Simulation summary

formula	symmetry	system	method	density of states within about 0.2 eV of the Fermi level [states/eV per atom]
tetragonal Zr2TiNb2N5	I4mm	(110) surface plane, 4.4 Å film	HSE12s	0.429